DFT results

At the r²SCAN level, Ca4Y2Mg3Al9 in R-3m shows a cell volume (hexagonal axes, Z = 3) of 1194 Å³. At the BEEF-vdW level, CdMg4Se3Te2 in Cm shows a cell volume V of 609.8 Å³, a number of formula units Z of 2 and a volume per atom of 30.49 Å³. According to LDA, MgCdZn4Se2Te4 in C222 has a cell volume V of 658.4 Å³ and a number of atoms in the cell of 24. According to r²SCAN, AuCu3-type YTl3 in Pm-3m has a cell volume V (Z = 1) of 106.0 Å³. According to r²SCAN, VPt2Al4 in No. 166 has a unit cell volume (hexagonal axes, 21 atoms) of 324.4 Å³ and a volume per atom of 15.45 Å³. According to rev-vdW-DF2, Ca3Sn2PbSe6 in C2/m has a conventional cell volume of 665.7 Å³ and a number of atoms in the cell of 24. According to HSEsol, Ti5Ir6Cu in No. 71 has a unit cell volume (Z = 2) of 340.2 Å³. At the HSE level, rhombohedral Bi2Te3 in R-3m shows a unit cell volume (hexagonal axes, Z = 3) of 545.4 Å³. At the EAM (force field) level, Ag2CuAl3 in No. 156 (remark: doubtful: it relaxed to a cell whose proportions differ from the given one's by over 8%) shows a unit-cell volume of 96.69 Å³ and a number of atoms in the cell of 6. According to GGA-PBEsol, BaSrLa2F10 in No. 5 has a volume of the conventional unit cell of 434.3 Å³ and a number of formula units Z of 2. According to GGA-PBE, SrPdSi in No. 198 has a unit cell volume of 282.4 Å³ and a number of formula units Z of 4. According to r²SCAN, BaCu2Cd(CN)6 in P1 has a unit cell volume (16 atoms) of 319.2 Å³ and a volume per atom of 19.95 Å³. At the r²SCAN level, SiGe in No. 164 shows a cell volume V of 85.38 Å³ and a number of formula units Z of 2. According to N12, Zr2NiGe in No. 11 has a cell volume V (Z = 2) of 139.1 Å³. According to r²SCAN, Ca2Pd4InSn in No. 164 has a unit-cell volume (Z = 1) of 165.4 Å³. According to SevenNet-0 (machine-learned potential), Cr2MoCo5 in Cmmm has a cell volume V (16 atoms) of 183.9 Å³. According to OFR2, TmAu3 in No. 59 has a cell volume V (8 atoms) of 149.9 Å³. At the PET-OMAD-S (machine-learned potential) level, InGaSc2N4 in No. 160 shows a volume of the unit cell (hexagonal axes) of 331.1 Å³, a number of formula units Z of 3 and a volume per atom of 13.80 Å³. According to GGA-PBEsol, B19 CdAu in No. 51 has a cell volume of 72.77 Å³ and a number of formula units Z of 2. According to r²SCANh, chalcopyrite BeSnAs2 in I-42d has a unit-cell volume of 353.6 Å³, a number of formula units Z of 4 and a volume per atom of 22.10 Å³. At the r²SCAN level, Zn4SSe2Te in P3m1 shows a cell volume of 186.5 Å³ and a number of formula units Z of 1. At the GGA-PBEsol level, rock-salt zirconium nitride shows a volume of the unit cell of 94.47 Å³, a number of formula units Z of 4 and a volume per atom of 11.81 Å³. At the r²SCAN+rVV10 level, K2Mn4GeSe3 in No. 38 shows a unit cell volume (20 atoms) of 475.4 Å³ and a volume per atom of 23.77 Å³. According to r²SCAN+rVV10, CeSc2Br6 in No. 12 has a cell volume of 514.4 Å³ and a number of atoms in the cell of 18.